Simulation summary

tetragonal SrSc4Ni5 (P4/mmm, No. 123) by PBEsol -> compression modulus 94 GPa
hexagonal TaFeB(0001) slab (P-62m, No. 189), Fe3B2 termination above Ta3B and, on the other side, Ta3B termination above Fe3B2 by r2SCAN -> mean surface excess energy per unit area 3.63 J m-2, azimuthally averaged mean surface stress (tensile > 0) 2.9 N/m
Rh(111) on W2B(101) (CuAl2 structure) by r²SCAN+rVV10 -> equilibrium interface separation deq 1.86 Å
orthorhombic Y4PdGe3 (Pmm2, No. 25) by r2SCAN -> electron occupation of the 4d subshell per yttrium atom 2.0, barycentre of the filled part of the Y 4d band referenced to the Fermi energy -2.02 eV, electron occupation of the 4d subshell per palladium atom 9.2, barycentre of the filled part of the Pd 4d band referenced to the Fermi energy -3.38 eV, electron occupation of the 4s subshell per germanium atom 1.4, barycentre of the filled part of the Ge 4s band referenced to the Fermi energy -8.62 eV